First-principles data

DFT (PBEsol) run on Zn2AsBr [P-4m2, tetragonal], at the lattice parameters of Zn2PBr finished: average nearest-neighbor distance ⟨d_NN⟩ = 2.393 angstrom, avg. NN distance at the As site (4 neighbors) = 2.323 angstrom
DFT (r2SCAN) run on Ir3Si(101) surface [I4/mcm, tetragonal], 8.7 Å thin film finished: average nearest-neighbor distance ⟨d_NN⟩ = 2.415 angstrom, height difference between the highest and lowest nuclei in the film = 6.862 angstrom, closest atom–atom distance = 2.382 angstrom
DFT (r2SCAN) run on BaPd2Ge(11-20) surface [P63/mmc, hexagonal], 4.4 Å thin film finished: average nearest-neighbor distance ⟨d_NN⟩ = 2.661 angstrom, height difference between the highest and lowest nuclei in the film = 2.340 angstrom, closest atom–atom distance = 2.432 angstrom
hybrid DFT (HSE06) run on Cu2CdHfSe4 [I-42m, tetragonal], +1% [001] uniaxial strain, lateral dimensions fixed finished: average nearest-neighbor distance ⟨d_NN⟩ = 2.505 angstrom, minimum first-shell distance around Se = 2.475 angstrom, distance from Se to its farthest first-shell neighbor = 2.666 angstrom
hybrid DFT (HSE06) run on SnS(100) surface [I4/m, tetragonal], 5.5 Å thin film finished: average nearest-neighbor distance ⟨d_NN⟩ = 2.583 angstrom, height difference between the highest and lowest nuclei in the film = 3.071 angstrom, closest atom–atom distance = 2.566 angstrom
DFT (r2SCAN) run on RhNi2Al3(110) surface [P4/mmm, tetragonal], 12.3 Å thin film finished: average nearest-neighbor distance ⟨d_NN⟩ = 2.465 angstrom, height difference between the highest and lowest nuclei in the film = 10.44 angstrom, closest atom–atom distance = 2.386 angstrom